Simulation summary

Compound & Space group & Functional & Result \\
\hline
CsAcSiSe4 & P21/m & r2SCAN+rVV10 & field gradient Vzz (Si) -1.10 ×10²¹ V/m²; field gradient's asymmetry (Si) 0.73 \\
Rb₅ThF₉ & Cmc2₁, #36 & DFT (r2SCAN) & field gradient Vzz (Th) -16.3 ×10²¹ V/m²; field gradient's asymmetry (Th) 0.32; quadrupole coupling size (Th) 1225 MHz; highest NQR line (Th) 360 MHz \\
C8H24Cl6N2Re & Fm-3m & r2SCAN+rVV10 & field gradient Vzz (N) 0.00 ×10²¹ V/m²; field gradient Vzz (H) 2.64 ×10²¹ V/m²; field gradient's asymmetry (H) 0.09; quadrupole coupling size (H) 0.183 MHz; highest NQR line (H) 0.141 MHz; field gradient Vzz (Re) 0.00 ×10²¹ V/m² \\
AgHgBr₃ & Cmc2₁, #36 & r2SCAN+rVV10 & field gradient Vzz (Ag) -2.36 ×10²¹ V/m²; field gradient's asymmetry (Ag) 0.64 \\
La₂Mo₃O₁₂ (lanthanum(III) molybdate) & C2/c, #15 & DFT (r2SCAN) & field gradient Vzz (La) -7.31 ×10²¹ V/m²; field gradient's asymmetry (La) 0.36; quadrupole coupling size (La) 36.4 MHz; highest NQR line (La) 7.70 MHz \\
Tb₃NS₃ & Pnma, #62 & DFT (r2SCAN) & field gradient Vzz (N) 1.10 ×10²¹ V/m²; field gradient's asymmetry (N) 0.78; quadrupole coupling size (N) 0.544 MHz; highest NQR line (N) 0.514 MHz \\
SrMg₃Zn₂ & P6/mmm, #191 & DFT (r2SCAN) & field gradient Vzz (Zn) -2.98 ×10²¹ V/m²; field gradient's asymmetry (Zn) 0.75; quadrupole coupling size (Zn) 8.80 MHz; highest NQR line (Zn) 2.43 MHz \\
ZrNi₅ & P6/mmm, #191 & DFT (r2SCAN) & field gradient Vzz (Zr) 9.61 ×10²¹ V/m²; field gradient's asymmetry (Zr) 0.00; quadrupole coupling size (Zr) 40.9 MHz; highest NQR line (Zr) 12.3 MHz \\
C₁₄H₁₈BrNO₄S & P2₁, #4 & r2SCAN+rVV10 & field gradient Vzz (N) -10.8 ×10²¹ V/m²; field gradient's asymmetry (N) 0.15; quadrupole coupling size (N) 5.33 MHz; highest NQR line (N) 4.20 MHz; field gradient Vzz (S) 6.29 ×10²¹ V/m²; field gradient's asymmetry (S) 0.28 \\
Ca₂BiMnO₆ & P2₁/m, #11 & r2SCAN+U & field gradient Vzz (Bi) -22.3 ×10²¹ V/m²; field gradient's asymmetry (Bi) 0.45; quadrupole coupling size (Bi) 227 MHz; highest NQR line (Bi) 37.3 MHz; field gradient Vzz (Mn) -2.48 ×10²¹ V/m²; field gradient's asymmetry (Mn) 0.57 \\
AcMgTlH & P4/nmm, #129 & DFT (r2SCAN) & field gradient Vzz (Tl) 8.61 ×10²¹ V/m²; field gradient's asymmetry (Tl) 0.00; field gradient Vzz (H) -0.14 ×10²¹ V/m²; field gradient's asymmetry (H) 0.00; quadrupole coupling size (H) 0.0099 MHz; highest NQR line (H) 0.0074 MHz \\
chalcopyrite copper gallium ditelluride & - & r2SCAN+rVV10 & field gradient Vzz (Cu) 0.34 ×10²¹ V/m²; field gradient's asymmetry (Cu) 0.00; quadrupole coupling size (Cu) 1.79 MHz; highest NQR line (Cu) 0.893 MHz; field gradient Vzz (Ga) 0.00 ×10²¹ V/m²; field gradient Vzz (Te) -26.9 ×10²¹ V/m² \\
La₂Ni₁₆Al & R3m, #160 & DFT (r2SCAN) & field gradient Vzz (Al) 0.11 ×10²¹ V/m²; field gradient's asymmetry (Al) 0.00; quadrupole coupling size (Al) 0.401 MHz; highest NQR line (Al) 0.120 MHz \\
Cs₂CdHfTe₄ & Fddd, #70 & r2SCAN+rVV10 & field gradient Vzz (Hf) -4.49 ×10²¹ V/m²; field gradient's asymmetry (Hf) 0.76; quadrupole coupling size (Hf) 366 MHz; highest NQR line (Hf) 73.5 MHz; field gradient Vzz (Te) 22.7 ×10²¹ V/m²; field gradient's asymmetry (Te) 0.05 \\
C₉H₉N₃O₆RbS₂V & P-1, #2 & r2SCAN+rVV10 & field gradient Vzz (Rb) -3.29 ×10²¹ V/m²; field gradient's asymmetry (Rb) 0.98; quadrupole coupling size (Rb) 10.6 MHz; highest NQR line (Rb) 6.11 MHz; field gradient Vzz (V) -6.82 ×10²¹ V/m²; field gradient's asymmetry (V) 0.52 \\
AcPdSi₃ & I4mm, #107 & DFT (r2SCAN) & field gradient Vzz (Ac) 6.41 ×10²¹ V/m²; field gradient's asymmetry (Ac) 0.00; field gradient Vzz (Pd) -0.63 ×10²¹ V/m²; field gradient's asymmetry (Pd) 0.00; quadrupole coupling size (Pd) 10.1 MHz; highest NQR line (Pd) 3.04 MHz \\